First-principles data

corundum-type In2O3 (R-3c), O-site vacancy, at the defect's most favorable μ limit
functional: r2SCAN with HSE06 band edges
remark: further charges may be stable
defect formation energy at mid-gap: -1.02 eV

BaRhAsO6 (P312)
functional: r²SCAN
electric field gradient Vzz at As: 1.65 ×10²¹ V/m²
arsenic electric field gradient (EFG) asymmetry parameter: 0.13
As NQCC (absolute value): 12.4 MHz
highest NQR transition frequency for As: 6.22 MHz
electric field gradient Vzz at O: 8.36 ×10²¹ V/m²
oxygen electric field gradient (EFG) asymmetry parameter: 0.99

Al2GeSe (I-42d), Se on Al's site
functional: DD-RSH-CAM
E(1+/0) - E_VBM: 0.36 eV
E_CBM - E(1+/0): 1.53 eV
E(0/1-) - E_VBM: 0.86 eV
E_CBM - E(0/1-): 1.03 eV

Zn3Mn2Si4O14 (C2/c)
functional: r2SCAN+U
energy above the convex hull: 82 meV per atom
ρ: 4.09 g/cc